First-principles data

## Gd2Bi4O8ICl (I4/mmm)
DFT-PBEsol results
unit-cell volume: 561.8 Å³
number of formula units Z: 2
volume per atom: 17.56 Å³

## Al2Cd2Hf8N5 (No. 164)
DFT-r2SCAN results
unit-cell volume (17 atoms): 258.7 Å³

## F (fluorine) (No. 87)
rVV10 results
unit-cell volume (16 atoms): 246.4 Å³

## HgPt8BaSi8 (No. 1)
DFT-r2SCAN results
unit-cell volume (Z = 1): 326.3 Å³